Simulation summary

r²SCAN gives NbZrN2 [P4/mmm, no. 123] (anion: N) an energy of hydrolysis to NH3 of -1.51 eV per H₂O.